Calculations on CaAg(001) (Cmcm) on a CuAu<sub>3</sub>(110) (Pm-3m) substrate with r²SCAN+rVV10 yield an interfacial work of separation of 2.67 J/m2, a closest atomic contact across the interface of 2.73 angstrom and a contact potential difference Φ(CaAg) − Φ(CuAu<sub>3</sub>) of -1.92 eV.
With r²SCAN+rVV10, we obtain for Ag(111) (Fm-3m) on a GaN(11-20) (P6<sub>3</sub>mc) substrate (remark: this method failed a lab check: work of separation) an interfacial work of separation of 1.28 J/m2.
With r²SCAN+rVV10, we obtain for Al(111) (Fm-3m) on a Ti<sub>5</sub>Al<sub>2</sub>C<sub>3</sub>(0001) (R-3m) substrate an interfacial work of separation of 3.62 J/m2, a closest atomic contact across the interface of 2.64 angstrom and a contact potential difference Φ(Al) − Φ(Ti<sub>5</sub>Al<sub>2</sub>C<sub>3</sub>) of -0.71 eV.
Calculations on RuAl(110) (Pm-3m) on an AlN(11-20) (P6<sub>3</sub>mc) substrate, fit 2 with r²SCAN+rVV10 (remark: this method failed a lab check: work of separation) yield an interfacial work of separation of 2.49 J/m2.
Calculations on BaO<sub>2</sub>(001) (I4/mmm) on a GdTaO<sub>4</sub>(001) (P2/c) substrate with r²SCAN+rVV10 yield an interfacial work of separation of 0.956 J/m2, a closest atomic contact across the interface of 2.47 angstrom and an interfacial dipole shift of -1.61 eV.
Calculations on PtCoO<sub>2</sub>(0001) (R-3m) on a Ba<sub>3</sub>GeO(010) (Pnma) substrate with r²SCAN+rVV10 (remark: this method failed a lab check: work of separation) yield an interfacial work of separation of 2.55 J/m2.
Calculations on WTe<sub>2</sub>(001) (Pmn2<sub>1</sub>) on a GaN(110) (F-43m) substrate with r²SCAN+rVV10 (remark: this method failed a lab check: work of separation) yield an interfacial work of separation of 0.43 J/m2.
With r²SCAN+rVV10, we obtain for Pd<sub>3</sub>Sn(100) (Pm-3m) on a Ba<sub>4</sub>As<sub>2</sub>O(001) (I4/mmm) substrate (remark: this method failed a lab check: work of separation) an interfacial work of separation of 1.57 J/m2.
With r²SCAN+rVV10, we obtain for NbB(010) (CrB structure) covered by Ag(001) an interfacial work of separation of 2.69 J/m2, a W<sub>adh</sub> (upper limit 2 × metal surface energy) of 2.59 J/m2, an equilibrium contact angle of 0 deg and an interfacial distance of 2.39 angstrom.
Calculations on Pd<sub>4</sub>S(100) (P-42<sub>1</sub>c) on a GdTaO<sub>4</sub>(001) (P2/c) substrate with r²SCAN+rVV10 (remark: this method failed a lab check: work of separation) yield an interfacial work of separation of 1.26 J/m2.
Calculations on SiS<sub>2</sub>(110) (Ibam) on a SrMoO<sub>4</sub>(001) (I4<sub>1</sub>/a) substrate, fit 2 with r²SCAN+rVV10 yield an interfacial work of separation of 0.298 J/m2, a closest atomic contact across the interface of 3.11 angstrom and an interfacial dipole shift of -0.486 eV.
With r²SCAN+rVV10, we obtain for Pd<sub>2</sub>Ge(10-11) (P-62m) on a C(0001) (P6<sub>3</sub>/mmc) substrate an interfacial work of separation of 0.59 J/m2, a closest atomic contact across the interface of 2.39 angstrom and a contact potential difference Φ(Pd<sub>2</sub>Ge) − Φ(C) of 0.24 eV.
With r²SCAN+rVV10, we obtain for AuSn<sub>4</sub>(001) (Ccce) on a MgCu<sub>2</sub>(100) (Fd-3m) substrate an interfacial work of separation of 2.08 J/m2, a closest atomic contact across the interface of 2.57 angstrom and a contact potential difference Φ(AuSn<sub>4</sub>) − Φ(MgCu<sub>2</sub>) of -0.02 eV.
Calculations on Ag<sub>2</sub>SiS<sub>3</sub>(001) (P2<sub>1</sub>/c) on a NaF(100) (Fm-3m) substrate with r²SCAN+rVV10 yield an interfacial work of separation of 0.327 J/m2, a closest atomic contact across the interface of 2.42 angstrom and an interfacial dipole shift of 0.590 eV.
Calculations on Ag(111) (Fm-3m) on a SnO<sub>2</sub>(110) (P4<sub>2</sub>/mnm) substrate, fit 4 with r²SCAN+rVV10 (remark: this method failed a lab check: work of separation) yield an interfacial work of separation of 1.27 J/m2.
With r²SCAN+rVV10, we obtain for Pm-3m RuAl(110) on P-6m2 WN(10-10) an interfacial work of separation of 2.92 J/m2, a closest atomic contact across the interface of 1.98 angstrom and a contact potential difference Φ(RuAl) − Φ(WN) of -0.289 eV.
With r²SCAN+rVV10, we obtain for AgAlSe<sub>2</sub>(101) (I-42d) on an InGaZnO<sub>4</sub>(11-20) (R3m) substrate an interfacial work of separation of 1.27 J/m2, a closest atomic contact across the interface of 1.69 angstrom and an interfacial dipole shift of 1.07 eV.
Calculations on CaZrO<sub>3</sub>(001) (orthorhombic perovskite structure) covered by Pd(001) with r²SCAN+rVV10 (remark: this method failed a lab check: a work of adhesion's change between two substrates) yield an interfacial work of separation of 1.38 J/m2, a W<sub>adh</sub> (upper limit 2 × metal surface energy) of 1.38 J/m2 and an equilibrium contact angle of 110 deg.
Calculations on Pt(100) (Fm-3m) on a NbC(100) (Fm-3m) substrate with r²SCAN+rVV10 yield an interfacial work of separation of 3.60 J/m2, a closest atomic contact across the interface of 2.08 angstrom and a contact potential difference Φ(Pt) − Φ(NbC) of 2.08 eV.
With r²SCAN+rVV10, we obtain for GaN(110) (F-43m) on a ScNiBi(110) (F-43m) substrate an interfacial work of separation of 1.97 J/m2, a closest atomic contact across the interface of 2.04 angstrom and an interfacial dipole shift of 0.48 eV.
With r²SCAN+rVV10, we obtain for GaSb(111)B (F-43m) on a Ga<sub>2</sub>O<sub>3</sub>(0001) (R-3c) substrate, fit 2 an interfacial work of separation of 1.36 J/m2, a closest atomic contact across the interface of 1.89 angstrom and an interfacial dipole shift of -0.159 eV.
With r²SCAN+rVV10, we obtain for Ag<sub>3</sub>PSe<sub>4</sub>(010) (Pmn2<sub>1</sub>) on a BaZnOS(011) (Cmcm) substrate an interfacial work of separation of 0.622 J/m2, a closest atomic contact across the interface of 2.37 angstrom and an interfacial dipole shift of 1.25 eV.
Calculations on Pa-3 FeS2(100) on F-43m BeSe(100), fit 2 with r²SCAN+rVV10 yield an interfacial work of separation of 1.01 J/m2, a closest atomic contact across the interface of 2.03 angstrom and an interfacial dipole shift of -0.334 eV.
With r²SCAN+rVV10, we obtain for Nb<sub>2</sub>Se(001) (C2/m) on a MgMoO<sub>4</sub>(110) (C2/m) substrate (remark: this method failed a lab check: work of separation) an interfacial work of separation of 0.692 J/m2.